Computed values

Calculations on monoclinic Sr3Mg2Zn4 intermetallic [C2/m] with DFT (r2SCAN) yield a cell volume V (Z = 2) of 490.5 Å³.
With mBEEF, we obtain for tetragonal yttrium scandium antimonide (YScSb) [P4/nmm] a cell volume V (Z = 2) of 153.3 Å³.
With r2SCAN+rVV10, we obtain for BaB2Se4 [Cccm] a cell volume V of 681.0 Å³, a number of formula units Z of 4 and a volume per atom of 24.32 Å³.
Calculations on tetragonal niobium(III) oxide [P4/m] with DFT (r2SCAN) yield a cell volume V (15 atoms) of 181.6 Å³ and a volume per atom of 12.11 Å³.
With HSEsol, we obtain for tetragonal Fe4PdPt3 intermetallic [I4/mmm] a cell volume V of 219.2 Å³, a number of formula units Z of 2 and a volume per atom of 13.70 Å³.
With DFT (r2SCAN), we obtain for V2AgGa [P21/m] a cell volume V of 118.0 Å³ and a number of formula units Z of 2.
With DFT (r2SCAN), we obtain for Cs5Co9CuAs10 [I-4] a cell volume V (50 atoms) of 1115 Å³ and a volume per atom of 22.30 Å³.
With r2SCAN+D3(BJ)+SOC, we obtain for tetragonal molybdenum silicide (Mo2Si) [I4/mcm] a cell volume V of 170.9 Å³, a number of atoms in the cell of 12 and a volume per atom of 14.24 Å³.
With DFT (r2SCAN), we obtain for hexagonal scandium zinc arsenide (ScZn3As3) [P6_3mc] a cell volume V of 282.5 Å³, a number of atoms in the cell of 14 and a volume per atom of 20.18 Å³.
Calculations on monoclinic francium thallium fluoride (FrTlF2) [C2/m] with DFT (r2SCAN) yield a cell volume V of 424.2 Å³ and a number of formula units Z of 4.
Calculations on orthorhombic chromium molybdate [Pbcn] with r2SCAN+U yield a cell volume V of 1091 Å³, a number of atoms in the cell of 68 and a volume per atom of 16.05 Å³.
With WC, we obtain for LuCo2As2 [I4/mmm] a cell volume V (10 atoms) of 150.4 Å³ and a volume per atom of 15.04 Å³.